compound  space group  case  functional  result
TlMnScF$_6$  P312  -  r²SCAN+U  V/N 17.7 Å^3/atom
GeSiS$_3$  P2$_1$/c  V$_{\mathrm{Si}}$  HSE  (2-/0) thermodynamic transition level above the valence band edge 1.19 eV; (2-/0) thermodynamic transition level below the conduction band edge 1.71 eV; (4-/2-) thermodynamic transition level above the valence band edge 2.17 eV; (4-/2-) thermodynamic transition level below the conduction band edge 0.72 eV
Zn$_2$TeSe  P-4m2  -  r²SCAN  powder d$_{eff}$ 29.3 pm/V; max. d$_{SHG}$ (all polarizations parallel) 40.0 pm/V; Miller δ 0.124 pm/V
KF$_3$  I4/mcm  -  HSE  total magnetic moment per atom 0.00 μB per atom
MgRhPd14  Amm2  -  r²SCAN  ⟨V$_{Bader}$⟩(Mg) 5.2 Å3; ⟨V$_{Bader}$⟩(Rh) 16.4 Å3; ⟨V$_{Bader}$⟩(Pd) 15.6 Å3
Cs2NaTbCl6  Fm-3m  electrons  HSE  Seebeck coefficient at 900 K and a carrier concentration of 1e+18 cm⁻³ -788 uV/K; Seebeck coefficient at 900 K and a carrier concentration of 1e+19 cm⁻³ -590 uV/K; Seebeck coefficient at 900 K and a carrier concentration of 1e+20 cm⁻³ -392 uV/K; Seebeck coefficient at 900 K and a carrier concentration of 1e+21 cm⁻³ -199 uV/K
Ca$_2$HgPb  Fm-3m  -  HSE  frequency of the lowest Γ-point optical mode (negative values denote imaginary frequencies) 45.79 cm-1
Ga$_4$Al$_4$Te$_3$SeS$_4$  P3m1  -1.5% strain applied along the [11-20] axis  HSE06+D3  computed E$_g$ (direct) 1.577 eV; energy relative to the unstrained structure 1.729 meV per atom; σ$_{uniaxial}$ (tensile > 0) -1.359 GPa
La$_3$Ni$_3$Sn  P6$_3$/m  -  r²SCAN  ρλ along the worst axis 71.2 ×10⁻¹⁶ Ω m²
Cs$_2$CuNbTe$_4$  Fddd  -  r²SCAN  B$_0$ 14 GPa
Ba2YAlSe5  P-1  -  r²SCAN+rVV10  ⟨q$_{Bader}$⟩(Ba) 1.47 e; ⟨q$_{Bader}$⟩(Y) 1.96 e; ⟨q$_{Bader}$⟩(Al) 2.22 e; ⟨q$_{Bader}$⟩(Se) -1.43 e
CuCr$_4$GeS$_8$  F-43m  copper vacancy diffusion, path: the easiest  r²SCAN on a learned potential's paths  activation energy for migration solely on the moving element's own sublattice 2.08 eV